DFT results

With r²SCAN, we obtain for ScCmO4 (space group P4/mmm, tetragonal) a wavelength (dip in reflectance) of 410 nm and a reflectance (dip in reflectance) of 13 %. With r²SCAN, we obtain for SrPdPtAl5 (space group Imm2) a wavelength (dip in reflectance) of 560 nm and a reflectance (dip in reflectance) of 51 %. With r²SCAN, we obtain for ScHfRuIr (space group F-43m, cubic) a wavelength (dip in reflectance) of 420 nm and a reflectance (dip in reflectance) of 38 %. With r²SCAN, we obtain for SrCaRu2Ge2 (space group P4mm, tetragonal) a wavelength (dip in reflectance) of 460 nm and a reflectance (dip in reflectance) of 37 %. With r²SCAN, we obtain for ScMgPdIn (space group F-43m) a wavelength (dip in reflectance) of 460 nm and a reflectance (dip in reflectance) of 34 %. Calculations on LaEu2SnN (space group P4/mmm, tetragonal) with r2SCAN+rVV10 yield a wavelength (dip in reflectance) of 530 nm and a reflectance (dip in reflectance) of 38 %. With r²SCAN, we obtain for Mg2PdAg (space group P4/mmm) a wavelength (dip in reflectance) of 520 nm and a reflectance (dip in reflectance) of 56 %. Calculations on MgTiNiIr (space group F-43m, cubic) with r²SCAN yield a wavelength (dip in reflectance) of 530 nm and a reflectance (dip in reflectance) of 45 %. Calculations on Rh2Se3 (space group R-3c, rhombohedral) with r²SCAN yield a wavelength (dip in reflectance) of 660 nm and a reflectance (dip in reflectance) of 49 %. With r²SCAN, we obtain for SrCu4F12 (space group Im-3, cubic) a wavelength (dip in reflectance) of 650 nm and a reflectance (dip in reflectance) of 20 %. With r²SCAN, we obtain for Ni2CuZn6 (space group P-3m1) a wavelength (dip in reflectance) of 570 nm and a reflectance (dip in reflectance) of 38 %. Calculations on BaNd2Mn2O7 (space group I4/mmm, tetragonal) with r2SCAN+U yield a wavelength (dip in reflectance) of 560 nm and a reflectance (dip in reflectance) of 7 %. Calculations on VMo5Cr4 (space group P4/mmm, tetragonal) with r²SCAN yield a wavelength (dip in reflectance) of 470 nm and a reflectance (dip in reflectance) of 58 %. With r²SCAN, we obtain for Ti3Mn2Fe (space group P4/mmm, tetragonal) a wavelength (dip in reflectance) of 570 nm and a reflectance (dip in reflectance) of 46 %. Calculations on La6CuAg5 (space group Cmmm, orthorhombic) with r²SCAN yield a wavelength (dip in reflectance) of 580 nm and a reflectance (dip in reflectance) of 49 %. With r²SCAN, we obtain for Zr3FeRh2 (space group P4/mmm, tetragonal) a wavelength (dip in reflectance) of 420 nm and a reflectance (dip in reflectance) of 43 %. With r²SCAN, we obtain for ScPd2ZnGa2 (space group P-3m1, trigonal) a wavelength (dip in reflectance) of 410 nm and a reflectance (dip in reflectance) of 40 %. Calculations on HfZrPd4Al2 (space group P-6m2) with r²SCAN yield a wavelength (dip in reflectance) of 670 nm and a reflectance (dip in reflectance) of 30 %. With r²SCAN, we obtain for La2RhAl (space group Amm2, orthorhombic) a wavelength (dip in reflectance) of 400 nm and a reflectance (dip in reflectance) of 49 %. With r²SCAN, we obtain for PdCuZnGa (space group F-43m) a wavelength (dip in reflectance) of 530 nm and a reflectance (dip in reflectance) of 26 %. With r²SCAN, we obtain for La2Pd3AgSn4 (space group P-4m2, tetragonal) a wavelength (dip in reflectance) of 440 nm and a reflectance (dip in reflectance) of 36 %. Calculations on Sc2ZrSe4 (space group C2/m, monoclinic) with r²SCAN yield a wavelength (dip in reflectance) of 580 nm and a reflectance (dip in reflectance) of 19 %. Calculations on BaCuGa3 (space group Cmcm) with r²SCAN yield a wavelength (dip in reflectance) of 480 nm and a reflectance (dip in reflectance) of 48 %. Calculations on Ba3InSb2O9 (space group P-3m1, trigonal) with r²SCAN yield a wavelength (dip in reflectance) of 530 nm and a reflectance (dip in reflectance) of 5 %. With r²SCAN, we obtain for ScZrIrPt (space group F-43m, cubic) a wavelength (dip in reflectance) of 460 nm and a reflectance (dip in reflectance) of 26 %. Calculations on Ca3AuN (space group Pnma, orthorhombic) with r²SCAN yield a wavelength (dip in reflectance) of 580 nm and a reflectance (dip in reflectance) of 12 %. With r2SCAN+rVV10, we obtain for ZnAuTe2 (space group I-42d, tetragonal) a wavelength (dip in reflectance) of 620 nm and a reflectance (dip in reflectance) of 5 %. Calculations on beta-Be with r²SCAN yield a wavelength (dip in reflectance) of 550 nm and a reflectance (dip in reflectance) of 39 %. With r2SCAN+rVV10, we obtain for BaCaAu4Bi2 (space group R-3m) a wavelength (dip in reflectance) of 460 nm and a reflectance (dip in reflectance) of 44 %. Calculations on ScNiSi2 (space group Cmcm, orthorhombic) with r²SCAN yield a wavelength (dip in reflectance) of 650 nm and a reflectance (dip in reflectance) of 46 %. With r²SCAN, we obtain for CaRh6Sn6 (space group Immm, orthorhombic) a wavelength (dip in reflectance) of 420 nm and a reflectance (dip in reflectance) of 43 %. Calculations on La2PdPt3Al4 (space group P-4m2, tetragonal) with r²SCAN yield a wavelength (dip in reflectance) of 390 nm and a reflectance (dip in reflectance) of 32 %.